DFT results

Q: What does PBEsol give for tetragonal ScBa2NbO6 (scandium barium niobium oxide) [P4/mmm, no. 123]?
A: The cell volume V is 137.7 Å³ and the number of atoms in the cell is 10.

Q: What does PBEsol give for monoclinic Ta4TiVO12 (tantalum titanium vanadium oxide) [Cm, no. 8] (remark: doubtful)?
A: The unit cell volume (Z = 2) is 406.6 Å³ and the volume per atom is 11.29 Å³.

Q: What does r2SCAN+rVV10 give for tetragonal TcO3F [P-421m, no. 113]?
A: The cell volume V (Z = 4) is 255.0 Å³.

Q: What does SevenNet-l3i5 (machine-learned potential) give for orthorhombic InCu2Sb (indium copper antimonide) [Pmmm, no. 47] (remark: doubtful: it relaxed to a cell whose proportions differ from the given one's by over 8%)?
A: The unit cell volume is 80.17 Å³ and the number of formula units Z is 1.

Q: What does r2SCAN+rVV10 give for tetragonal intermetallic Ti4NbIn3 [P4/mmm, no. 123]?
A: The volume of the conventional unit cell is 146.6 Å³, the number of formula units Z is 1 and the volume per atom is 18.32 Å³.

Q: What does r2SCAN give for tetragonal intermetallic PtGaAl [P4/mbm, no. 127]?
A: The volume of the conventional unit cell is 203.4 Å³, the number of formula units Z is 4 and the volume per atom is 16.95 Å³.

Task: estimate the rev-vdW-DF2 result for PmO(NO3) [Pmmn].
Answer: unit cell volume (Z = 2) 145.2 Å³

Task: estimate the PET-OMAD-S (machine-learned potential) result for rhombohedral intermetallic IrCu [R-3m, no. 166].
Answer: conventional cell volume (hexagonal axes, 6 atoms) 77.58 Å³

Q: What does PET-OMat-S (machine-learned potential) give for tetragonal NaMgSb (sodium magnesium antimonide) [P4/nmm, no. 129]?
A: The unit cell volume (6 atoms) is 167.7 Å³ and the volume per atom is 27.95 Å³.

Task: estimate the PET-OMAD-S (machine-learned potential) result for rhombohedral CuGePSe [R3m, no. 160].
Answer: volume of the conventional unit cell (hexagonal axes, 12 atoms) 240.8 Å³ and volume per atom 20.06 Å³

Task: estimate the r2SCAN result for hexagonal TbAuGe (terbium gold germanide) [P63mc, no. 186].
Answer: unit cell volume (6 atoms) 125.7 Å³

Q: What does SevenNet-0 (machine-learned potential) give for hexagonal Ag2UF6 (silver uranium fluoride) [P-62m, no. 189]?
A: The volume of the unit cell is 131.8 Å³ and the number of atoms in the cell is 9.